1. Ni2AgSn4 [R-3m]: r2SCAN formation energy per atom -0.12 eV per atom
2. AlIn3Ga4As6Sb2 [Pm]: r2SCAN mean distance between the arsenic site and the 4 closest atoms 2.567 Å
3. tetragonal Nb3B2 (111)/cubic YB12 (111) stack: r²SCAN+rVV10 work per unit area to separate the interface into two free surfaces 5.55 J m-2, closest atomic contact across the interface 1.70 Å
4. Sr3Sc2O6 [I4/mmm], (103)-oriented surface, outermost layer Sr, subsurface 2 O: r2SCAN E_SS − E_V (filled surface states) 0.25 eV, empty surface state depth below E_C 0.92 eV, half the trace of the surface stress tensor (tensile positive) 0.1 N/m
5. ordered InSe0.75S0.25 [Pm]: SevenNet-0+D3(BJ) (machine-learned potential) mean atomic volume 29.0 Å3/atom
6. ScPd7Ga2 [I4/mmm], (100)-oriented surface, 4.0 Å film: vdW-DF (remark: doubtful: it includes the strain energy of another functional's geometry) γ_surf 1.25 J m-2
7. bismuth trioxide [Fd-3m]: r2SCAN electronic contribution to the dielectric constant 4.90, wavenumber of the softest optical phonon 36 cm^-1, highest zone-centre phonon wavenumber with the longitudinal-optical (LO) correction 706 cm^-1, ω_min of the polar optical modes 188 cm^-1, width of the range with a negative dielectric constant within the 30–330 cm⁻¹ window 102 cm^-1
8. Ag2TiSe3 [Imm2]: MS2 formation energy per atom -0.46 eV per atom
9. Ba6AsSe2Cl3 [C2/m]: r²SCAN+rVV10 arsenic electric field gradient (V_zz) 2.21 ×10²¹ V/m², EFG asymmetry parameter η at the As site 0.03, modulus of the arsenic nuclear quadrupole coupling e²Qq/h 16.6 MHz, highest zero-field quadrupole resonance frequency of the As nuclei 8.32 MHz, selenium electric field gradient (V_zz) 2.70 ×10²¹ V/m², EFG asymmetry parameter η at the Se site 0.04
10. ordered Cs0.5Rb0.25K0.25I [Cmmm]: r2SCAN mean atomic volume 54.0 Å3/atom
11. Sc3InO6 [R3]: r2SCAN bulk modulus K 186 GPa
12. Ba3WN3 [P63/m]: r²SCAN+rVV10 rigidity modulus 25.5 GPa, tensile modulus 65.1 GPa, ν 0.28, D_calc 6.28 g cm⁻³, B 47.7 GPa, universal elastic anisotropy index 0.11
13. cubic CaF2 (111) with an orthorhombic Cu3Al (100) overlayer: r²SCAN+rVV10 with HSE06 band edges (remark: this method failed a lab check: a barrier's change between two metals on one substrate) barrier height Φ_Bn 3.29 eV, barrier height Φ_Bp 6.20 eV
14. Al3VO6 [Pc], (100)-oriented surface: r²SCAN+U γ_surf 1.64 J m-2
15. ordered MgTe0.25Se0.5S0.25 [P-4m2], Mg–Te antisite pair, charge: 0: r²SCAN+rVV10 (remark: ends as another defect, in which an exchanged atom lies far from the site that it was given) ΔE for site exchange of a nearby atom pair 5.14 eV
16. TlRe3Se4Cl2 [P-1], at 300 K: r²SCAN+rVV10 lattice thermal conductivity along the a axis within a single 100 nm grain 0.75 W/(m·K), κ_L ∥ b (within one 100 nm grain) 0.36 W/(m·K), κ_L ∥ c (within one 100 nm grain) 0.37 W/(m·K)
17. CuAl21S32 [P-4m2]: r²SCAN+rVV10 D_calc 2.82 g cm⁻³, energy above the lowest-energy combination of other phases 9 meV/atom, energy of cohesion 4.59 eV per atom
18. CdSnSb2 [I-42d]: r²SCAN + SOC (remark: The undoped crystal's own electrons and holes change the coefficient by 10 μV/K or more up to 10¹⁹ per cm³ at 300 K, up to 10¹⁹ at 600 K and up to 10²⁰ at 900 K, and the second set's often at heavier doping and lower temperature too. Those values, of which some even have their sign reversed, hang on the gap, and on giving electrons and holes the same relaxation time. r2SCAN usually makes a gap too narrow) electrical conductivity per relaxation time σ/τ of the undoped material at 300 K 0.39 ×10¹⁸ per Ω m s, electrical conductivity per relaxation time σ/τ of the undoped material at 600 K 1.2 ×10¹⁸ per Ω m s, electrical conductivity per relaxation time σ/τ of the undoped material at 900 K 2.7 ×10¹⁸ per Ω m s
19. ordered Hf0.5Zr0.5Ru [Fm-3m]: r2SCAN plasma frequency ω_p 4.06 eV, Fermi-surface rms average of v_F 7.32 ×10⁵ m/s, product of electrical resistivity ρ and carrier mean free path λ 22.7 ×10⁻¹⁶ Ω m²
20. CaIrCoSi2 [I-4m2]: HSE06 min. optical phonon freq. at Γ (imag. as negative) 185.4 cm^-1
21. LaMgGe [P4/nmm]: r2SCAN average net Bader charge per La atom 1.13 e, average net Bader charge per Mg atom 1.48 e, average net Bader charge per Ge atom -2.61 e
22. Pt3ZrTeSe7 [P3m1], at 2 GPa: mBEEF electronic density of states near the Fermi level (within about 0.4 eV) 0.259 states/eV per atom
23. NiCuAl2 [Fm-3m]: r2SCAN plasma frequency ω_p 7.23 eV, Fermi-surface rms average of v_F 10.4 ×10⁵ m/s, product of electrical resistivity ρ and carrier mean free path λ 9.86 ×10⁻¹⁶ Ω m²
24. WO3 [P212121], Nb substituting for W, 1 in 8: PET-OMAD-S (machine-learned potential) substitution energy E_sub -0.28 eV
25. 2H-WSe2 [P63/mmc], Ti on W's site: HSE06 total spin moment for q = -1 1 Bohr magnetons, total spin moment for q = -2 0 Bohr magnetons
26. Ca3AuIn3Sn2 [P-62m]: r2SCAN rigidity modulus 32.9 GPa, tensile modulus 81.4 GPa, ν 0.24, D_calc 6.40 g cm⁻³, B 51.6 GPa, universal elastic anisotropy index 0.10
27. yttrium(III) bromide [R-3]: r²SCAN and r²SCAN+rVV10 static dielectric constant ε_0 5.9
28. RuSbAs [Pmn21], hole carriers: r²SCAN + SOC (remark: The undoped crystal's own electrons and holes change the coefficient by 10 μV/K or more up to 10¹⁹ per cm³ at 600 K and up to 10²⁰ at 900 K, and the second set's often at heavier doping and lower temperature too. Those values hang on the gap, and on giving electrons and holes the same relaxation time. r2SCAN usually makes a gap too narrow. HSE06 gives these bands a gap of 0.72 eV) absolute Seebeck coefficient S(T = 600 K) at doping level N = 1e+18 cm⁻³ 124 μV/K, absolute Seebeck coefficient S(T = 600 K) at doping level N = 1e+19 cm⁻³ 405 μV/K, absolute Seebeck coefficient S(T = 600 K) at doping level N = 1e+20 cm⁻³ 337 μV/K, absolute Seebeck coefficient S(T = 600 K) at doping level N = 1e+21 cm⁻³ 170 μV/K
29. brannerite-type zinc metavanadate: r2SCAN Zn-projected ⟨ω_ph⟩ 144 cm^-1, V-projected ⟨ω_ph⟩ 381 cm^-1, O-projected ⟨ω_ph⟩ 446 cm^-1
30. triclinic HfZrO4 (110) [baddeleyite (110)]/rhombohedral Ba3W2O9 (11-20) stack: r²SCAN+rVV10 work per unit area to separate the interface into two free surfaces 0.863 J m-2, closest atomic contact across the interface 2.08 Å, interfacial dipole shift 1.79 eV
31. Ba4InO [Cmcm]: vdW-DF3-opt2 (remark: the magnetic order is undecided) largest site-resolved magnetic moment 0.05 Bohr magnetons, magnetization 0.06 T, abs(P(E_F)) 28 %
32. Na2TiO3 [C2/c]: r2SCAN Na-projected ⟨ω_ph⟩ 220 cm^-1, Ti-projected ⟨ω_ph⟩ 350 cm^-1, O-projected ⟨ω_ph⟩ 426 cm^-1